First-principles data

Al1 F8 Na1 Pb2 (P-1) by HSE06 → calculated energy gap 6.0 eV
Pb0.891Mg0.109S (Fm-3m), random solid solution by HSE06 → calculated bandgap bowing coefficient b 2.06 eV
ammonium tetrafluorogallate (I4/mcm), mobile holes (h⁺) by r2SCAN + spin-orbit coupling (remark: The holes are so heavy that they may hop rather than move in bands, which the calculation assumes) → maximum power factor divided by relaxation time at room temperature 18 ×10¹⁰ W/(m K² s), maximum power factor divided by relaxation time at 600 K 21 ×10¹⁰ W/(m K² s), maximum power factor divided by relaxation time at 900 K 20 ×10¹⁰ W/(m K² s)
As6 Sn2 Sr5 (Pbam), neutral strontium vacancy (V_Sr), 2a site (0, 0, 0), Sr-rich conditions by r2SCAN+rVV10 → defect formation energy 4.5 eV
Cu1 Mo2 Pt1 S6 (P-3m1) by r2SCAN+rVV10 (remark: the magnetic order is undecided) → maximum local moment m_max 0.34 μB, μ_0M_s 0.00 T, abs(P(E_F)) 0.00 %, energy by which FM order is favored over the best competing order -1 meV per magnetic atom
K1 La1 Mn1 O5 Y1 (Imm2) by r2SCAN+rVV10 → enthalpy of formation -3.0 eV/atom
Cu2ZnGeTe3.917S0.083 (I-4), random solid solution by r2SCAN+rVV10 → mixing energy 3.4 meV/atom, interaction parameter Ω 0.333 eV per shared site, ρ 6.00 g/cc, excess volume relative to Vegard's law 0.0 %
Ca1 Cl6 K2 V1 (Fm-3m) by r2SCAN+U+rVV10 shifted to the HSE06 gap → direct absorption edge (α = 10 μm⁻¹) 5.36 eV, direct optical absorption coefficient α at λ = 589 nm 0.00 per μm, η_max of an ideal 0.5 μm thick solar cell (direct transitions only) 0.0 %
Ag4 Al8 Y1 (C2/m), neutral silver vacancy (V_Ag), 26-site supercell by LDA → density of states N(E) averaged over approximately E_F ± 0.4 eV 0.322 states/eV per atom
glassy Ta–Si–La–O (21.2 at.% Ta, 6.4 at.% Si, 2.7 at.% La and 69.7 at.% O) by r2SCAN with HSE06's shift (remark: a learned potential made the glass) → calculated Tauc gap 4.901 eV, optical constant n at 633 nm 1.966
Hf2Mn3Ga (P63/mmc) by PBEsol → cell volume per atom 14 Å3/atom
Ba1 Cs2 S4 Th1 (P2/m) by r2SCAN+rVV10 → shear elastic modulus 20.0 GPa, modulus of elasticity 50.9 GPa, Poisson's ratio 0.27, ρ 4.69 g/cc, bulk modulus 37.4 GPa, universal anisotropic index 0.55